Formula	Symmetry	Theory	Net moment [μB/formula unit]
Ru4Pt3 intermetallic	R-3m	DFT-r2SCAN	0.00